Task: estimate the DFT-r2SCAN result for Mg2CdZnSe4 (I-42m) (remark: signs depend on the cell's orientation).
Answer: second-harmonic generation coefficient d14 -10.7 pm/V

Task: estimate the r2SCAN+rVV10 result for a hexagonal Pm(0001)/orthorhombic YF3(111) stack (remark: this method failed a lab check: work of separation).
Answer: interfacial work of separation 1.17 J m-2

Q: What does DFT-r2SCAN give for AuSnNb2S4 (P-3m1)?
A: The ΔHf is -0.97 eV per atom.

Q: What does r2SCAN+rVV10 give for amorphous Ti65Pb19Nb16 oxide (remark: a learned potential made the glass)?
A: The material density is 5.143 g cm⁻³, the tensile modulus is 90.384 GPa, the mean cationic coordination number ⟨CN⟩ is 5.793, the bond length averaged over all bonds is 2.084 Å and the ΔE_form is -2.970 eV per atom.

Q: What does DFT-r2SCAN give for a (101) slab of monoclinic Ti3PbO7 (P21/m) (terminated by O over Ti)?
A: The tensile surface stress τ averaged over in-plane directions is 2.2 N/m.

Q: What does DFT-r2SCAN give for hexagonal perovskite Ir2MgBa3O9?
A: The net magnetic moment μ is 0.00 μB/atom.

Task: estimate the DFT-r2SCAN result for wurtz-kesterite ZnAg2SiS4.
Answer: rms displacement of Si along one axis at 0 K 4.8 pm, rms displacement of Si along one axis at room temperature 9.3 pm, rms displacement of S along one axis at 0 K 5.2 pm, rms displacement of S along one axis at room temperature 11.1 pm, rms displacement of Zn along one axis at 0 K 5.0 pm and rms displacement of Zn along one axis at room temperature 11.8 pm

Task: estimate the DFT-r2SCAN result for monoclinic HfCrLiSe4 (P2/m).
Answer: cell volume per atom 22.2 Å³/atom